Simulation summary

WPd3 (space group I4/mmm); r2SCAN+SOC; volume of the unit cell (Z = 2): 118.2 Å³
SrCd2PbTeSe3 (space group Pm); PET-OMAD-S (machine-learned potential); cell volume V: 246.8 Å³; number of atoms in the cell: 8
Ti2ScN (space group R3m); MACE-MPA-0 (machine-learned potential); volume of the conventional unit cell (hexagonal axes): 178.7 Å³; number of atoms in the cell: 12; volume per atom: 14.89 Å³
tetragonal MoSi2; GGA-PBE; unit cell volume: 81.68 Å³; number of formula units Z: 2
Li2TaSbO6 (space group P4/m); PET-OMat-S (machine-learned potential); volume of the conventional unit cell (Z = 1): 115.3 Å³
Li2GeMoSe6 (space group R-3); GGA-PBEsol; unit cell volume (hexagonal axes, Z = 3): 588.6 Å³
Y2Bi2SbCl (space group P3m1); r2SCAN+D3(BJ); unit cell volume (12 atoms): 382.5 Å³
Y3HfN4 (space group Cmmm); r2SCAN-L; unit-cell volume (Z = 2): 218.0 Å³
YMoN3 (space group C2/c); r²SCAN; cell volume V: 595.2 Å³; number of atoms in the cell: 40
In5AlSb6 (space group P3m1); GGA-PBEsol; volume of the unit cell (Z = 1): 404.3 Å³
Ga4Sb3N (space group Pm-3m); PET-OMat-S (machine-learned potential); volume of the conventional unit cell: 174.4 Å³; number of atoms in the cell: 8
Mg3Ag12Hg3Ga2 (space group R32); r²SCAN; unit cell volume (hexagonal axes): 1094 Å³; number of formula units Z: 3